Computed values

With r2SCAN, we obtain for AcFeCoB2 (space group I-4m2) a formation energy relative to the convex hull of 121 meV atom⁻¹, a cohesive energy (E_coh) of 5.31 eV atom⁻¹, a density of states at the Fermi energy of 0.39 per eV per atom, a bare electronic specific heat coefficient γ of 4.55 mJ/(mol K²), a density ρ of 8.44 g cm⁻³ and a spin-orbit-corrected formation energy per atom of -0.256 eV atom⁻¹.
Calculations on LaNiZn (space group C2/m) with r²SCAN, harmonic, at constant volume yield a harmonic heat capacity at 298 K by r2SCAN of 72.6 J/(mol K).